When a neutral O vacancy defect in orthorhombic O5TiY2 (O-rich growth conditions, 4c site at fractional coordinates (0.27, 0.25, 0.38)) is calculated with r2SCAN, the unrelaxed formation energy is 6.11 eV and the change of net moment is 0.0 μB.
When Al2RuSc3 in P4/mmm is calculated with r2SCAN (remark: metallic, and in good metals electrons carry most of the heat), the bulk over shear modulus is 1.60, the longitudinal sound speed is 6.50 km/s, the transverse sound speed is 3.79 km/s, the mean sound speed is 4.21 km/s, the Debye temperature is 476 K and the minimum lattice thermal conductivity is 1.1 W/(m K).
We ran r2SCAN shifted to the HSE06 gap on Ac3Cs4O8Y in R-3m and found that its onset of direct absorption at 1 per μm is 4.03 eV, its calculated onset above band gap is 0.49 eV, its onset of direct absorption at 10 per μm is 5.42 eV, its direct absorption at 589 nm is 0.00 per μm and its efficiency of an ideal solar cell 0.5 μm thick by direct absorption is 0.2 %.
We ran r2SCAN on AgC2Y4 in Cmcm and found that its field gradient Vzz (Ag) is -4.30 ×10²¹ V/m², its field gradient's asymmetry (Ag) is 0.71, its field gradient Vzz (C) is -0.41 ×10²¹ V/m² and its field gradient's asymmetry (C) is 0.46.
We ran HSE06+BSE on F4MgRbTl in I4mm (constrained to the KMgTlF4 lattice) and found that its binding energy of the lowest direct exciton is 0.909 eV, its energy of the lowest bright exciton is 4.349 eV and its refractive index at 589 nm with excitons is 1.837.
When chalcopyrite ZnSiP2 in I-42d (+0.5% biaxial strain in the (001) plane) is calculated with r2SCAN, the lattice constant a is 5.400 Å, the lattice constant c is 10.41 Å, the density is 3.401 g/cm³, the mean distance to the nearest neighbour is 2.284 Å, the shortest distance from Zn to its first shell of neighbours is 2.367 Å and the longest distance from Zn to its first shell of neighbours is 2.367 Å. As measured, unstrained ZnSiP2 (I-42d) has a density of 3.39 g/cm³ (X-ray). As measured, unstrained ZnSiP2 (chalcopyrite, I-42d) has a = 5.4, c = 10.441 Å (298 K).
When the silver titanate (110) surface in C2/c (a half layer of Ag termination above O, from the bulk band edges) is calculated with HSE06, the surface ionization energy is 6.2 eV.
We ran r2SCAN on Nb2O8TiZn in P2 and found that its mean electron mass is 3.50 m_e.
We ran r2SCAN+rVV10 on Pnma TiB(101) on Fm-3m Li3Sb(111) (remark: this method failed a lab check: work of separation) and found that its work of separation is 2.07 J/m².
When the CrHfN (100) surface in P4/nmm (film thickness 7.7 Å) is calculated with SevenNet-0 (machine-learned potential), the surface energy is 2.2 J/m2.
When Al2InTi3 in P4/mmm is calculated with r2SCAN, the electrons per atom (filled shells, Al 3p) is 2.4 and the band centre from the Fermi level (filled shells, Al 3p) is -2.98 eV.
We ran r2SCAN on the Co3Ga (010) surface in Pmmn (CoGa termination above 2 Co) and found that its work function is 4.4 eV.
We ran B3LYP on AlInPSb in Pmm2 and found that its volume is 28 Å³/atom.
When L12 GePt3 in Pm-3m is calculated with r2SCAN, the energy of formation is -0.2 eV/atom.
We ran r2SCAN on AlHfIrRu in F-43m (temp. 600 K) and found that its lattice thermal conductivity is 9.4 W/(m K), its isotopically pure lattice thermal conductivity is 9.5 W/(m K), its lattice thermal conductivity in 100 nm grains is 6.3 W/(m K), its lattice thermal diffusivity is 3.5 mm²/s, its isochoric heat capacity is 2.66 MJ/(m³ K) and its heat capacity weighted anharmonic linewidth percent of frequency is 0.91.
We ran r2SCAN on Cu5HfPd6 in Cmmm and found that its field gradient Vzz (Hf) is 3.03 ×10²¹ V/m², its field gradient's asymmetry (Hf) is 0.98, its quadrupole coupling size (Hf) is 247 MHz and its highest NQR line (Hf) is 47.6 MHz.